DFT results

DFT (r2SCAN) run on CmFeC2 [Amm2] finished: volume per atom = 13.1 A^3/atom
DFT (r2SCAN) run on RuPd12Pt3 [P4/mmm] finished: volume per atom = 15.0 A^3/atom
DFT (r2SCAN) run on Cs2RbSbF6 [Fm-3m] finished: volume per atom = 22.7 A^3/atom
r2SCAN+rVV10 run on La3SnN [Pm-3m] finished: volume per atom = 26.4 A^3/atom
DFT (r2SCAN) run on Sc2Ru3RhAl4 [P4mm] finished: volume per atom = 14.9 A^3/atom
DFT-PBEsol run on WSi3O8 [Immm] finished: volume per atom = 8.7 A^3/atom
DFT (r2SCAN) run on SrMg2MnH8 [P-3m1] finished: volume per atom = 9.8 A^3/atom
DFT (r2SCAN) run on BaLaN [P4/nmm] finished: volume per atom = 32.2 A^3/atom